According to HISS, DyCsSe2 [R-3m] (on the lattice of DyTlSe2) has a largest spin moment on one atom of 4.880 μB.
At the r²SCAN level, MnCo5Ga4 [R-3m] shows a density of 8.94 g/cm³, an energy above competing phases of 1 meV/atom, a cohesive energy of 4.03 eV/atom and a states at Fermi level of 0.58 per eV per atom.